First-principles data

[DFT (r2SCAN)] ScTaRuRh (F-43m, no. 216): real permittivity ε′ at 633 nm = 1.4, imaginary dielectric function ε2(633 nm) = 15
[DFT (r2SCAN)] BiTiNbO6 (P1): Raman shift of the strongest line = 143 cm-1, percentage of the total Raman spectral area in the strongest line = 15, scattering efficiency of the most intense Raman band = 620 ×10⁻⁹ per cm per sr, total Raman scattering efficiency = 4200 ×10⁻⁹ per cm per sr, mean ε∞ = 5.48
[DFT (LDA)] 1T-PtS2 (P-3m1), +2.25% shear strain between [1-100] and [0001] (remark: doubtful: it relaxed to a cell whose proportions differ from the given one's by over 8%): lowest zone-centre optic mode frequency (negative when imaginary) = 295.7 cm-1
[DFT (r2SCAN)] Eu3Cu8Sn4 (P63mc): ρλ product along the least favorable axis = 58.5 ×10⁻¹⁶ Ω m²